According to r²SCAN+rVV10, C15H12Ag2N4O6S (space group P-1, no. 2) has a mean Bader charge (Ag) of 0.64 e, a mean Bader charge (C) of 0.11 e, a mean Bader charge (O) of -0.57 e, a mean Bader charge (N) of -0.21 e, a mean Bader charge (H) of 0.10 e and a mean Bader charge (S) of 0.04 e.

According to DFT-r2SCAN, SrRu2GeAs (space group I4mm) (remark: metallic, and in good metals electrons carry most of the heat) has an electronic thermal conductivity by Wiedemann Franz at 300 K of 29 W/(m K), a bulk over shear modulus of 1.50, a longitudinal sound speed of 4.72 km/s, a transverse sound speed of 2.80 km/s, a mean sound speed of 3.10 km/s, a Debye temperature of 345 K and a minimum lattice thermal conductivity of 0.80 W/(m K).

According to DFT-r2SCAN, AsBiZr2 (space group P63/mmc, no. 194) has a shear modulus of 59.7 GPa, a Young's modulus of 151 GPa, a Poisson ratio of 0.26, a density of 8.37 g/cm³, a hydrostatic bulk modulus of 106 GPa and a universal anisotropy index of 0.89.

At the r²SCAN + spin-orbit coupling level, DyIrSi3 (space group I4mm, no. 107) (remark: The undoped crystal's own electrons and holes change the coefficient by 10 μV/K or more up to 10²¹ per cm³ at 300 K, up to 10²¹ at 600 K and up to 10²¹ at 900 K, and the second set's often at heavier doping and lower temperature too. Those values hang on the overlap, and on giving electrons and holes the same relaxation time. In the DFT code and without spin-orbit coupling, HSE06 gives these bands no gap) shows a undoped conductivity over relaxation time (a, 300 K) of 340 ×10¹⁸ per Ω m s, a undoped conductivity over relaxation time (a, 600 K) of 340 ×10¹⁸ per Ω m s, a undoped conductivity over relaxation time (a, 900 K) of 350 ×10¹⁸ per Ω m s, a undoped conductivity over relaxation time (c, 300 K) of 340 ×10¹⁸ per Ω m s, a undoped conductivity over relaxation time (c, 600 K) of 340 ×10¹⁸ per Ω m s and a undoped conductivity over relaxation time (c, 900 K) of 340 ×10¹⁸ per Ω m s.